r2SCAN meta-GGA predicts that Mg₂Ag₄Ga₅ (space group Immm, orthorhombic) has an energy of formation of -0.04 eV/atom.

HSE06 hybrid DFT gives Nb₄V₂CN (space group P3̄m1, trigonal) an energy of formation of -0.47 eV/atom.

DFT (PBEsol) gives MnFePt6Ni (space group Fmm2) an energy of formation of -0.21 eV/atom.

r2SCAN meta-GGA predicts that VTc₂Se₄ (space group P1, triclinic) has an energy of formation of -0.73 eV/atom.